At the HSE06+SOC level, monoclinic AgP$_{3}$Se$_{6}$ (C2) shows an undoped Seebeck coefficient at 900 K of 25 uV/K.
According to r2SCAN+SOC, orthorhombic B$_{4}$DyMo (Pbam) (remark: The undoped crystal's own electrons and holes change the coefficient by 10 μV/K or more up to 10¹⁸ per cm³ at 300 K, up to 10¹⁹ at 600 K and up to 10²⁰ at 900 K, and the second set's often at heavier doping and lower temperature too. Those values, of which some even have their sign reversed, hang on the gap, and on giving electrons and holes the same relaxation time. r2SCAN usually makes a gap too narrow. In the DFT code and without spin-orbit coupling, HSE06 gives these bands a gap of 0.49 eV) has a Seebeck coefficient S$_{a}$ of the undoped material at room temperature of -128 uV/K, a Seebeck coefficient S$_{a}$ of the undoped material at 600 K of -139 uV/K, a Seebeck coefficient S$_{a}$ of the undoped material at 900 K of -138 uV/K, a Seebeck tensor component S$_{bb}$ at room temperature without doping of -308 uV/K, a Seebeck tensor component S$_{bb}$ at 600 K without doping of -274 uV/K and a Seebeck tensor component S$_{bb}$ at 900 K without doping of -218 uV/K.
According to HSE06+SOC, CuPt-ordered In2AsP (R3m) has a Seebeck coefficient S$_{a}$ of the undoped material at 600 K of -432 uV/K, a Seebeck coefficient S$_{a}$ of the undoped material at 900 K of -283 uV/K, an undoped c-axis Seebeck coefficient at 600 K of -561 uV/K and an undoped c-axis Seebeck coefficient at 900 K of -360 uV/K.
At the r2SCAN+SOC level, α-HgS shows an undoped Seebeck coefficient at 900 K of -564 uV/K.